Calculated properties

VScO<sub>4</sub> (Cmcm), Mo at the vanadium position by r²SCAN with HSE06 band edges (remark: further charges may be stable) -> E<sub>ZPL</sub> (hole capture, initial charge 0) 3.84 eV, lattice relaxation energy for hole capture by the 0 charge state 1.02 eV, mean phonon energy of the q → q + 1 hole-capture transition with q = 0 93 meV, Huang–Rhys factor S (lower bound, hole capture, q = 0) 11.0, classical hole capture barrier from the configuration coordinate diagram (initial charge 0) 1.95 eV, photoluminescence peak energy for radiative recombination of a valence-band hole with the defect in charge state 0 2.82 eV
LiVO<sub>5</sub>Te (P2<sub>1</sub>2<sub>1</sub>2<sub>1</sub>), O vacancy, site 4a at 0.18 0.68 0.08 by r²SCAN with HSE06 band edges (remark: further charges may be stable) -> E<sub>ZPL</sub> (hole capture, initial charge +1) 2.27 eV, lattice relaxation energy for hole capture by the +1 charge state 0.80 eV, mean phonon energy of the q → q + 1 hole-capture transition with q = +1 78 meV, Huang–Rhys factor S (lower bound, hole capture, q = +1) 10.3, classical hole capture barrier from the configuration coordinate diagram (initial charge +1) 0.67 eV, photoluminescence peak energy for radiative recombination of a valence-band hole with the defect in charge state +1 1.47 eV
tungstenite (WS<sub>2</sub>) (P6<sub>3</sub>/mmc), interstitial Fe atom by r²SCAN+rVV10 with HSE06 band edges -> E<sub>ZPL</sub> (hole capture, initial charge 0) 0.87 eV, lattice relaxation energy for hole capture by the 0 charge state 0.17 eV, mean phonon energy of the q → q + 1 hole-capture transition with q = 0 40 meV, Huang–Rhys factor S (lower bound, hole capture, q = 0) 4.3, classical hole capture barrier from the configuration coordinate diagram (initial charge 0) 0.71 eV, photoluminescence peak energy for radiative recombination of a valence-band hole with the defect in charge state 0 0.70 eV
breyite (CaSiO<sub>3</sub>) (P-1), Si vacancy, site 2i at 0.27 0.77 0.98 by r²SCAN with HSE06 band edges (remark: further charges may be stable) -> E<sub>ZPL</sub> (hole capture, initial charge -2) 3.66 eV, lattice relaxation energy for hole capture by the -2 charge state 1.65 eV, mean phonon energy of the q → q + 1 hole-capture transition with q = -2 64 meV, Huang–Rhys factor S (lower bound, hole capture, q = -2) 25.9, classical hole capture barrier from the configuration coordinate diagram (initial charge -2) 0.61 eV, photoluminescence peak energy for radiative recombination of a valence-band hole with the defect in charge state -2 2.01 eV